Calculated properties

We ran DFT-PBEsol on Ga2Al3P2Sb3 [R3m] and found that its lowest optical phonon at the zone centre (negative if imaginary) is 34.97 cm⁻¹.
We ran vdW-DF2 on BaAu2AlGa [Pmm2] (+2.4% shear strain between [010] and [001]) and found that its density of states within about 0.2 eV of the Fermi level is 0.598 states/eV per atom.